formula & space group & theory & remark & magnetic moment [μB/atom] \\
\hline
BaIn3Sn & I4mm & r²SCAN & - & 0.00 \\
Gd2LuAu2 & P4/mbm & r²SCAN & the magnetic order is undecided & 3.23 \\